{"compound": "CoPS", "space_group": "#198", "method": "r²SCAN", "bulk modulus B [GPa]": 159}